[r²SCAN+rVV10 with HSE06 band edges] NaF (100) (Fm-3m)/TaON (11-1) (P21/c) heterointerface: valence offset (film less substrate) = -2.77 eV, conduction offset (film less substrate) = 2.99 eV
[r²SCAN+rVV10 with HSE06 band edges] CaMg2Sb2 (0001) (P-3m1)/Cu2SiSe3 (010) (Cc) heterointerface: valence offset (film less substrate) = 0.65 eV, conduction offset (film less substrate) = 0.41 eV
[r²SCAN+rVV10 with HSE06 band edges] NaBr (100) (Fm-3m)/ZrSe3 (001) (P21/m) heterointerface: valence offset (film less substrate) = -1.14 eV, conduction offset (film less substrate) = 3.25 eV
[r²SCAN+rVV10 with HSE06 band edges] BaAl2O4 (0001) (P6322)/OsAl2 (101) (I4/mmm) heterointerface: valence offset (film less substrate) = -3.88 eV, conduction offset (film less substrate) = 0.72 eV